First-principles data

We ran DFT (PBEsol) on CaF2-type NiSi2 and found that its conventional cell volume is 157.4 Å³ and its number of atoms in the cell is 12.
When Fe1 Pd7 (Fm-3m) is calculated with DFT-LDA, the conventional cell volume (32 atoms) is 444.7 Å³.
We ran r2SCAN meta-GGA on Pb2MgGe2O7 (P-421m) and found that its conventional cell volume is 367.4 Å³ and its number of atoms in the cell is 24.
When β-Y2Si2O7 (C2/m) is calculated with optB88-vdW, the conventional cell volume (Z = 2) is 290.6 Å³.
When HfTiV2O8 (Pm) is calculated with DFT (PBEsol), the conventional cell volume is 199.7 Å³ and the number of formula units Z is 1.
We ran r2SCAN meta-GGA on Ga3 Pd5 (Pbam) and found that its conventional cell volume is 233.4 Å³ and its number of formula units Z is 2.
We ran DFT (PBEsol) on hexagonal close-packed Y and found that its conventional cell volume is 62.76 Å³ and its number of atoms in the cell is 2.
We ran DFT (PBE) on Cr1 S3 Si1 (Cmce) and found that its conventional cell volume is 884.4 Å³ and its number of atoms in the cell is 40.
When Si1 Ti5 (R32) is calculated with r2SCAN meta-GGA, the conventional cell volume (hexagonal axes, Z = 3) is 291.0 Å³ and the volume per atom is 16.17 Å³.
We ran r2SCAN meta-GGA on Ge1 Li2 Sr1 Te4 (I-42m) and found that its conventional cell volume (Z = 2) is 492.8 Å³.
We ran r2SCAN+rVV10 on Mn1 O4 Ti1 (P2/c) (remark: not the ground state) and found that its conventional cell volume (12 atoms) is 115.0 Å³.
When Rb2MnI4 (P21/m) is calculated with r2SCAN+U, the conventional cell volume is 648.5 Å³ and the number of atoms in the cell is 14.
When Co5 Cr1 (Amm2) is calculated with MEAM (force field), the conventional cell volume is 133.3 Å³ and the number of formula units Z is 2.
When Pb2SnS2Se (P3m1) is calculated with DFT (PBEsol), the conventional cell volume is 155.1 Å³, the number of formula units Z is 1 and the volume per atom is 25.85 Å³.
We ran rigid-ion Morse (force field) on Zr2TiSiO8 (Cmmm) and found that its conventional cell volume is 265.1 Å³, its number of formula units Z is 2 and its volume per atom is 11.05 Å³.
We ran MACE-MPA-0 (machine-learned potential) on BeAg2GeO4 (I-4) and found that its conventional cell volume (Z = 2) is 196.8 Å³ and its volume per atom is 12.30 Å³.
When Ca2Pd6B (Fm-3m) is calculated with r2SCAN meta-GGA, the conventional cell volume is 572.4 Å³ and the number of formula units Z is 4.
When beta-In2Se3 (R-3m) is calculated with optB88-vdW, the conventional cell volume (hexagonal axes, 15 atoms) is 400.9 Å³.
We ran r2SCAN+rVV10 on CoNiB (Fmmm) and found that its conventional cell volume is 204.4 Å³, its number of formula units Z is 8 and its volume per atom is 8.518 Å³.
We ran r2SCAN meta-GGA on Hf2 K1 Sb1 Se6 (P-31m) and found that its conventional cell volume (Z = 1) is 316.9 Å³ and its volume per atom is 31.69 Å³.
We ran PBE+D3 on buetschliite (K2Ca(CO3)2) and found that its conventional cell volume (hexagonal axes) is 457.4 Å³ and its number of atoms in the cell is 33.
When Be1 Se2 Zn1 (P3m1) is calculated with rSCAN, the conventional cell volume (Z = 1) is 79.76 Å³.
We ran MACE-MPA-0 (machine-learned potential) on Mg1 Se4 Zn3 (Pm) and found that its conventional cell volume (8 atoms) is 197.1 Å³.
When Ga5As3Sb2 (Cm) is calculated with MACE-MPA-0 (machine-learned potential), the conventional cell volume is 521.0 Å³ and the number of atoms in the cell is 20.
When Ba6 S2 Se3 Te1 (C2/m) is calculated with DFT (PBEsol), the conventional cell volume is 841.8 Å³ and the number of atoms in the cell is 24.
We ran r2SCAN+rVV10 on Ba1 Lu1 Se1 Sn2 Y1 (Amm2) and found that its conventional cell volume (Z = 2) is 347.5 Å³.
When B1 Gd1 Ir1 Ni3 (C222) is calculated with r2SCAN meta-GGA, the conventional cell volume (24 atoms) is 315.8 Å³.
When Ca2ZnO3 (Immm) is calculated with DFT-LDA, the conventional cell volume (12 atoms) is 142.8 Å³ and the volume per atom is 11.90 Å³.
We ran HSE06 hybrid DFT on O1 P1 Sc1 Se2 Te1 (P1) and found that its conventional cell volume is 159.1 Å³ and its number of formula units Z is 1.
We ran r2SCAN meta-GGA on Al1 Au1 Ti1 (I4mm) and found that its conventional cell volume (6 atoms) is 96.97 Å³.
We ran DFT (PBEsol) on Br2 Co1 (P-3m1) and found that its conventional cell volume is 70.59 Å³, its number of formula units Z is 1 and its volume per atom is 23.53 Å³.
We ran DFT (PBEsol) on H1 La1 S1 (P-6m2) and found that its conventional cell volume (Z = 1) is 52.77 Å³ and its volume per atom is 17.59 Å³.